DFT results

YPtSn3 [Cmmm] was studied in r²SCAN, where its formation energy relative to the convex hull equals 123 meV/atom, its E_coh per atom equals 4.50 eV per atom, its electronic density of states at the Fermi level N(E_F) equals 0.26 per eV per atom, its unenhanced Sommerfeld coefficient γ equals 3.10 mJ/(mol K²), its density ρ equals 8.56 g/cm^3 and its heat of formation with spin-orbit effects included equals -0.574 eV per atom.
Ta3NbFe8 [R3m] was studied in r²SCAN, where its formation energy relative to the convex hull equals 4 meV/atom, its E_coh per atom equals 5.70 eV per atom, its electronic density of states at the Fermi level N(E_F) equals 0.99 per eV per atom, its unenhanced Sommerfeld coefficient γ equals 28.1 mJ/(mol K²), its density ρ equals 11.11 g/cm^3 and its heat of formation with spin-orbit effects included equals -0.070 eV per atom.